Calculated properties

C9H14N2O2 [P-1] by r2SCAN+rVV10 → E_f -0.30 eV atom⁻¹
L12 Pd3Sn [Pm-3m], (110) in-plane biaxial strain of +3%, no out-of-plane cell relaxation by MACE-MPA-0 (machine-learned potential) → softest optical mode frequency at q = 0 (negative if unstable) 77.71 1/cm
NaZnAsS3 [P2_1/m] by r2SCAN+rVV10 → hull distance 103 meV atom⁻¹, E_coh per atom 3.22 eV atom⁻¹, crystallographic density Dx 3.38 g/cc
Li3SrTcN3 [R-3] by r2SCAN → m*_DOS (electrons) 6.1 m_e, effective density of states in the conduction band at 300 K 3.8e+20 cm^-3, spacing of the two lowest CBs 0.14 eV, hole effective mass mp* 2.0 m_e, density-of-states mass md* for holes 7.4 m_e, hole effective density of states (Nv) at 300 K 5e+20 cm^-3